First-principles data

La3CuGeSe7 (P6_3), aluminum incorporated on the germanium sublattice, at the defect's most favorable μ limit by r²SCAN+rVV10 with HSE06 band edges => formation energy with the Fermi level at midgap -0.53 eV